DFT-r2SCAN run on Sr2Au12Zn5 (space group R-3m) finished: E_above_hull = 33 meV per atom, cohesive energy per atom = 3.12 eV per atom, electronic DOS g(EF) = 0.33 per eV per atom, unrenormalised electronic heat capacity coefficient = 14.8 mJ/(mol K²), crystal density = 13.26 g/cm³, ΔEf with SOC = -0.385 eV per atom
DFT-r2SCAN run on Ta3InB2 (space group P63/mmc) finished: E_above_hull = 73 meV per atom, cohesive energy per atom = 6.99 eV per atom, electronic DOS g(EF) = 0.31 per eV per atom, unrenormalised electronic heat capacity coefficient = 4.44 mJ/(mol K²), crystal density = 12.57 g/cm³, ΔEf with SOC = -0.553 eV per atom
DFT-r2SCAN run on Mg2NiPt (space group Fm-3m) finished: E_above_hull = 46 meV per atom, cohesive energy per atom = 3.97 eV per atom, electronic DOS g(EF) = 0.34 per eV per atom, unrenormalised electronic heat capacity coefficient = 3.24 mJ/(mol K²), crystal density = 8.55 g/cm³, ΔEf with SOC = -0.510 eV per atom
DFT-r2SCAN run on Ta2Mo3 (space group R-3m) finished: E_above_hull = 14 meV per atom, cohesive energy per atom = 6.75 eV per atom, electronic DOS g(EF) = 0.42 per eV per atom, unrenormalised electronic heat capacity coefficient = 4.95 mJ/(mol K²), crystal density = 13.1 g/cm³, ΔEf with SOC = -0.191 eV per atom
DFT-r2SCAN run on Hf2Rh4Pd2B (space group I4/mmm) finished: E_above_hull = 12 meV per atom, cohesive energy per atom = 6.30 eV per atom, electronic DOS g(EF) = 0.52 per eV per atom, unrenormalised electronic heat capacity coefficient = 11.07 mJ/(mol K²), crystal density = 12.7 g/cm³, ΔEf with SOC = -0.871 eV per atom
DFT-r2SCAN run on WMnP (space group P21/m) finished: E_above_hull = 127 meV per atom, cohesive energy per atom = 5.15 eV per atom, electronic DOS g(EF) = 0.61 per eV per atom, unrenormalised electronic heat capacity coefficient = 4.29 mJ/(mol K²), crystal density = 11.9 g/cm³, ΔEf with SOC = -0.273 eV per atom
DFT-r2SCAN run on Sc3RuAu2 (space group P4/mmm) finished: E_above_hull = 5 meV per atom, cohesive energy per atom = 5.02 eV per atom, electronic DOS g(EF) = 0.56 per eV per atom, unrenormalised electronic heat capacity coefficient = 7.92 mJ/(mol K²), crystal density = 9.53 g/cm³, ΔEf with SOC = -0.837 eV per atom
DFT-r2SCAN run on Sc2RuGa8 (space group P4/mmm) finished: E_above_hull = 10 meV per atom, cohesive energy per atom = 3.86 eV per atom, electronic DOS g(EF) = 0.27 per eV per atom, unrenormalised electronic heat capacity coefficient = 7.0 mJ/(mol K²), crystal density = 6.70 g/cm³